DFT results

## Mg3LuSc2N3O3 in C2/m, monoclinic
PBEsol results
ΔEf: -2.30 eV atom⁻¹

## ScInPbI6 in P312, trigonal
PBEsol results
ΔEf: -1.04 eV atom⁻¹

## Cs2PdF3I in Amm2, orthorhombic
HSE06 results
ΔEf: -2.04 eV atom⁻¹

## TiTa2Se4 in C2/m
r²SCAN+rVV10 results
ΔEf: -1.04 eV atom⁻¹

## Ag2HgSiSTe3 in Cm, monoclinic
HSE06 results
ΔEf: -0.26 eV atom⁻¹

## Li3PmBi2S6 in C2/m, monoclinic
r2SCAN results
ΔEf: -1.25 eV atom⁻¹

## Ca2C3 in Pnnm, orthorhombic
PBEsol+D3(BJ) results
remark: doubtful: it includes the strain energy of another functional's geometry
ΔEf: -0.11 eV atom⁻¹

## Sc2RuIn3 in P63/mmc
r2SCAN results
ΔEf: -0.37 eV atom⁻¹